Simulation summary

Task: estimate the DFT-r2SCAN result for HfFe3B2 in #191.
Answer: magnetic moment 0.00 μB/formula unit

Task: estimate the r2SCAN+rVV10 result for K2ZrAs2Se6 in P-3.
Answer: total magnetic moment per formula unit 0.00 μB

Q: What does DFT-r2SCAN give for Mg5TeSe4 in #119?
A: The total magnetic moment is 0.00 μB/formula unit.

Task: estimate the DFT-r2SCAN result for silicon carbide in #26.
Answer: total magnetic moment per formula unit 0.00 μB